Task: estimate the MACE-MPA-0 (machine-learned potential) result for Nb5 Rh1 in P2/m.
Answer: cell volume (6 atoms) 104.5 Å³

Task: estimate the r2SCAN meta-GGA result for ordered Zr₀.₈Ti₀.₂N in C2/m.
Answer: unit-cell volume 273.1 Å³ and number of atoms in the cell 20

Q: What does rev-vdW-DF2 give for WMo2STeSe4 in Cm?
A: The volume of the conventional unit cell is 376.7 Å³ and the number of atoms in the cell is 18.

Task: estimate the r2SCAN+rVV10 result for S2 Se1 Sr1 in C2/c.
Answer: unit-cell volume 439.7 Å³ and number of atoms in the cell 16